In4AlP5 (I-4m2)
functional: PET-OMat-S (machine-learned potential)
unit-cell volume: 503.6 Å³
number of atoms in the cell: 20
volume per atom: 25.18 Å³

Zr3Ta2N6 (R-3m)
functional: r2SCAN
volume of the unit cell (hexagonal axes, Z = 3): 402.6 Å³

PtPdAl2 (Fm-3m)
functional: r2SCAN
conventional cell volume (Z = 4): 228.7 Å³

AuI (Cmcm)
functional: rev-vdW-DF2
unit-cell volume: 269.4 Å³
number of formula units Z: 4
volume per atom: 33.67 Å³

Ca(N3)2 (C2/m)
functional: r2SCAN
cell volume: 193.5 Å³
number of atoms in the cell: 14

beta′-ZnAg (Pm-3m)
functional: PBE
unit-cell volume (Z = 1): 32.26 Å³

ZrGeSi (F222)
functional: r2SCAN
volume of the conventional unit cell (24 atoms): 415.8 Å³

Ti3VRu2 (P4/mmm)
functional: r2SCAN
conventional cell volume: 89.28 Å³
number of atoms in the cell: 6

GeBi2Sb2Te7 (P3m1)
functional: rev-vdW-DF2
volume of the conventional unit cell: 389.8 Å³
number of atoms in the cell: 12
volume per atom: 32.48 Å³

CaPb15Tm8Sb8O48 (P1)
functional: r2SCANh
unit cell volume (80 atoms): 1118 Å³

Y4CoIr (C2/c)
functional: r2SCAN
unit cell volume: 597.4 Å³
number of formula units Z: 4
volume per atom: 24.89 Å³

Ba2AuCuP2 (P-6m2)
functional: r2SCAN-L
conventional cell volume (6 atoms): 148.6 Å³

SnHf2SiO8 (Imm2)
functional: SevenNet-l3i5 (machine-learned potential)
cell volume V (24 atoms): 275.6 Å³

Al5P2As2Sb (Cm)
functional: PET-OMAD-S (machine-learned potential)
unit cell volume: 458.3 Å³
number of formula units Z: 2
volume per atom: 22.91 Å³

Y5Ti3Sb8 (R-3m)
functional: r2SCAN
unit-cell volume (hexagonal axes): 1277 Å³
number of formula units Z: 3

GeSb2Se2Te2 (R3m)
functional: rev-vdW-DF2
volume of the unit cell (hexagonal axes, 21 atoms): 598.7 Å³
volume per atom: 28.51 Å³

Sr2ZrHfO6 (P4/mbm)
functional: PBE
volume of the unit cell (20 atoms): 281.1 Å³

Ti6PdSb2 (P-62m)
functional: PBEsol
unit-cell volume: 158.0 Å³
number of formula units Z: 1
volume per atom: 17.56 Å³

Rh2PtCuAl4 (C222)
functional: vdW-DF3-opt1
unit cell volume (Z = 2): 218.6 Å³
volume per atom: 13.66 Å³

OsOBrCl (C2/c)
functional: r2SCAN+D3(BJ)
conventional cell volume (Z = 4): 319.1 Å³

KAgHfF6 (P312)
functional: TPSSh
conventional cell volume (Z = 1): 172.9 Å³

Sn2PtS3Te3 (P3m1)
functional: r2SCAN+rVV10
unit cell volume: 231.7 Å³
number of formula units Z: 1

Rb2Na3(N3)5 (P-1)
functional: r2SCAN
cell volume V (20 atoms): 331.4 Å³

In2AsN (P21)
functional: r2SCAN+rVV10
volume of the unit cell (Z = 20): 1709 Å³

α-Ti
functional: EAM (force field)
cell volume: 35.73 Å³
number of atoms in the cell: 2
volume per atom: 17.86 Å³

Cs2RuBr6 (I4/mmm)
functional: r2SCAN+rVV10
volume of the unit cell (Z = 2): 591.8 Å³

Y2Au2Sn (P42/mnm)
functional: PBEsol
conventional cell volume: 452.0 Å³
number of atoms in the cell: 20
volume per atom: 22.60 Å³

Ca3MoN4 (Pmn21)
functional: r2SCAN
volume of the unit cell (Z = 2): 261.4 Å³

Ga5Al3P8 (Amm2)
functional: GFN1-xTB (tight binding)
volume of the unit cell: 706.1 Å³
number of atoms in the cell: 32

rock-salt NbC (Fm-3m)
functional: AM05
conventional cell volume: 88.97 Å³
number of formula units Z: 4

Bi2Sn3Te6 (R3m)
functional: r2SCAN+rVV10
unit-cell volume (hexagonal axes, Z = 3): 1109 Å³

K2Au2ThSe4 (C2/m)
functional: r2SCAN+rVV10
unit-cell volume (Z = 2): 480.1 Å³